Calculated properties

r2SCAN run on tetragonal AlGa2La5 in I4/mcm, no. 140 finished: per-atom electron population of the occupied La(5d) states = 2.1, occupied La 5d band centre relative to E_F = -1.32 eV, per-atom electron population of the occupied La(4f) states = 0.1, occupied La 4f band centre relative to E_F = -0.83 eV, per-atom electron population of the occupied Ga(4s) states = 1.1, occupied Ga 4s band centre relative to E_F = -5.89 eV
r2SCAN run on NbCu in Cmcm finished: per-atom electron population of the occupied Nb(4d) states = 4.4, occupied Nb 4d band centre relative to E_F = -2.05 eV, per-atom electron population of the occupied Cu(3d) states = 9.7, occupied Cu 3d band centre relative to E_F = -3.34 eV
r2SCAN run on tetragonal Sn4In15Ca in P4/mmm, no. 123 finished: per-atom electron population of the occupied In(5s) states = 1.4, occupied In 5s band centre relative to E_F = -4.54 eV, per-atom electron population of the occupied In(5p) states = 1.8, occupied In 5p band centre relative to E_F = -3.56 eV, per-atom electron population of the occupied Sn(5s) states = 1.6, occupied Sn 5s band centre relative to E_F = -6.44 eV
r2SCAN run on tetragonal Cu2CaSb2 in I4/mmm, no. 139 finished: per-atom electron population of the occupied Cu(3d) states = 9.8, occupied Cu 3d band centre relative to E_F = -3.46 eV, per-atom electron population of the occupied Sb(5s) states = 1.7, occupied Sb 5s band centre relative to E_F = -10.10 eV, per-atom electron population of the occupied Sb(5p) states = 4.2, occupied Sb 5p band centre relative to E_F = -3.63 eV